DFT-r2SCAN predicts that Tl3Bi(AsO4)2 [P-3m1] has a splitting of the top two valence bands of 0.04 eV.
r²SCAN+rVV10 gives Sr4SnI4 [C2/m] a splitting of the top two valence bands of 0.76 eV.
DFT-r2SCAN predicts that Li2ScSbSe4 [P2/m] has a splitting of the top two valence bands of 1.43 eV.
r²SCAN+rVV10 gives NaLa2PaS6 [R3] a splitting of the top two valence bands of 0.02 eV.
DFT-r2SCAN gives gamma′-V2O5 a splitting of the top two valence bands of 0.00 eV.
r²SCAN+rVV10 predicts that RaRe2O8 [P-3m1] has a splitting of the top two valence bands of 0.00 eV.
DFT-r2SCAN gives Sr7Sn(BO3)6 [R-3] a splitting of the top two valence bands of 0.00 eV.
r²SCAN+rVV10 predicts that RbKPdCl4 [Pmmm] has a splitting of the top two valence bands of 0.00 eV.